Rb2GaB5O10·4H2O (space group C222_1)
functional: DFT (r2SCAN)
band-gap shift per unit pressure: 106 meV/GPa
calculated volumetric deformation potential of the energy gap: -3.45 eV
calculated dE_g^dir/d ln V: -3.45 eV
B: 32.6 GPa

Ba3Pd4Cu4 intermetallic (space group I-43m)
functional: DFT (r2SCAN)
Ba 5p PDOS per atom integrated over occupied states: 6.0
Ba 5p-band center vs. E_F (occupied states): -13.75 eV
Pd 4d PDOS per atom integrated over occupied states: 9.6
Pd 4d-band center vs. E_F (occupied states): -2.68 eV
Cu 3d PDOS per atom integrated over occupied states: 9.8
Cu 3d-band center vs. E_F (occupied states): -2.30 eV

barium yttrium copper oxide Ba2YCu3O7 (space group Pmmm)
functional: revTPSS
net magnetization: 0.00 Bohr magnetons per atom

Ca16PtSi7O32 (space group Cm)
functional: DFT (r2SCAN)
heat of formation: -3.13 eV per atom

cubic AsGa, K dopant on a Ga site
functional: DD-RSH-CAM
remark: further charges may be stable
(0/-) level relative to the valence band maximum: 0.71 eV
(0/-) level's depth below the conduction band minimum: 0.82 eV
(-/2-) level relative to the valence band maximum: 0.89 eV
(-/2-) level's depth below the conduction band minimum: 0.64 eV

Cd2BeTe3 (space group Cmc21)
functional: r2SCAN+rVV10
density ρ: 5.71 g/cc
atomization energy per atom: 2.83 eV per atom

TiW2NbSe8 (space group P-6m2)
functional: r2SCAN+rVV10
DOS within ~0.4 eV of E_F: 0.331 states/eV per atom

ytterbium tin fluoride YbSnF6 (space group R-3)
functional: DFT (r2SCAN)
Yb 5d PDOS per atom integrated over occupied states: 0.7
Yb 5d-band center vs. E_F (occupied states): -7.81 eV
Yb 4f PDOS per atom integrated over occupied states: 13.6
Yb 4f-band center vs. E_F (occupied states): -0.54 eV
Sn 5s PDOS per atom integrated over occupied states: 0.7
Sn 5s-band center vs. E_F (occupied states): -9.58 eV

TiVGeC (space group P6_3/mmc), configurationally random alloy
functional: DFT (r2SCAN)
heat of formation: -0.70 eV per atom

ThRu4P12 (space group Im-3), at 600 K
functional: DFT (r2SCAN)
frequency below which phonons contribute 50% of κ_L: 131 cm^-1
frequency below which phonons contribute 90% of κ_L: 250 cm^-1

CoPtCu6 intermetallic (space group P-6m2), constrained to the CoPtNi6 lattice
functional: HISS
DOS within ~0.2 eV of E_F: 0.201 states/eV per atom
spin polarization P close to the Fermi level: -3.78 %
largest on-site spin moment: 2.009 μ_B

Ta5Mo4Pt intermetallic (space group P4/mmm)
functional: DFT (r2SCAN)
remark: metallic, and in good metals electrons carry most of the heat
ratio of bulk modulus to shear modulus: 3.01
longitudinal acoustic velocity: 4.88 km s⁻¹
shear-wave speed c_s: 2.34 km s⁻¹
v_m: 2.64 km s⁻¹
T_D: 307 K
κ_L,min: 0.82 W/(m·K)

C10H6F3LiN6 (space group P-1)
functional: r2SCAN+rVV10
energy above the hull (EAH): 373 meV/atom
atomization energy per atom: 5.05 eV per atom
density ρ: 1.48 g/cc

ordered Mg0.5Hg0.5Te (space group I-42d)
functional: DFT (r2SCAN)
NLO coefficient d_powder: 72.5 pm/V
largest nonlinear optical coefficient d with fundamental and second harmonic polarised in the same direction: 99.0 pm/V
Miller's delta: 0.249 pm/V

Ag2InGaTe4 (space group I-4), In vacancy
functional: r2SCAN+rVV10 with HSE06 band edges
remark: further charges may be stable
number of unpaired spins in charge state 0: 1
number of unpaired spins in charge state -1: 0.00
number of unpaired spins in charge state -2: 1
number of unpaired spins in charge state -3: 0.00

GaHPRb (space group P3m1)
functional: DFT (r2SCAN)
one-dimensional rms displacement of Rb atoms at 298 K: 0.154 Å
one-dimensional rms displacement of Ga atoms at 298 K: 0.103 Å
one-dimensional rms displacement of P atoms at 298 K: 0.110 Å
one-dimensional rms displacement of H atoms at 298 K: 0.185 Å